- Pb4CdO4I2 [C2/m]: r2SCAN+rVV10 volume of the unit cell 510.8 Å³, number of formula units Z 2
- Cu-Ni-Pd compound Cu$_2$Ni$_3$Pd$_2$ [Cm]: PBEsol unit-cell volume 167.0 Å³, number of atoms in the cell 14
- Zr$_2$HfN$_3$ (zirconium hafnium nitride) [Immm]: SevenNet-l3i5 (machine-learned potential) unit cell volume (Z = 2) 144.7 Å³
- BaSWO$_6$ [P3]: rMS-RPBEl unit-cell volume 151.3 Å³, number of formula units Z 1
- ZrHf2Se4Te2 [P3m1]: r2SCAN+D3(BJ) volume of the conventional unit cell 243.8 Å³, number of atoms in the cell 9
- germanium oxide [C222$_1$]: PBE volume of the conventional unit cell 404.1 Å³, number of formula units Z 8
- RhAsS [P213]: r2SCAN unit cell volume 195.9 Å³, number of formula units Z 4
- La-Ir-Ru-Ni compound La$_2$IrRu$_2$Ni [C2/m]: SevenNet-l3i5 (machine-learned potential) unit cell volume (Z = 2) 225.5 Å³
- Co-Ni-Pt compound Co$_2$Ni$_2$Pt$_5$ [C2/m]: r2SCAN cell volume (Z = 8) 977.8 Å³, volume per atom 13.58 Å³
- CeRuGe$_5$ (cerium ruthenium germanide) [I4/mcm]: r2SCAN conventional cell volume 520.2 Å³, number of formula units Z 4
- K$_3$TeI [R3c]: r2SCAN+rVV10 conventional cell volume (hexagonal axes) 1507 Å³, number of atoms in the cell 30
- BaPtSn3 [I4mm]: PBEsol unit cell volume (Z = 2) 264.2 Å³